{"compound": "Cs2Se2TeTi", "space_group": "Cmcm", "method": "HSEsol", "magnetic moment [μB/formula unit]": 0.00}
{"compound": "HfZr2Pd2 intermetallic", "space_group": "P4/nmm", "method": "GGA-PBEsol", "magnetic moment per formula unit [μB]": 0.00}
{"compound": "ScCuGe (scandium copper germanide)", "space_group": "P-62m", "method": "r2SCAN+rVV10", "net moment per formula unit [μB]": 0.00}
{"compound": "FO3TiY", "space_group": "C2/m", "method": "r²SCAN", "magnetic moment [μB/formula unit]": 0.00}
{"compound": "CrNb2O6", "space_group": "P42/mnm", "method": "r2SCANh", "magnetic moment per formula unit [μB]": 0.00}
{"compound": "AlNOZn", "space_group": "Pmc2_1", "method": "r²SCAN", "net moment per formula unit [μB]": 0.00}
{"compound": "Li4Mn3Cl10 (lithium manganese chloride)", "space_group": "C2/m", "method": "r2SCAN+U+rVV10", "remark": "the magnetic order is undecided", "magnetic moment [μB per formula unit]": 5.00}
{"compound": "Sr4Zn3Al intermetallic", "space_group": "Pmm2", "method": "r²SCAN", "total spin moment per formula unit [μB]": 0.73}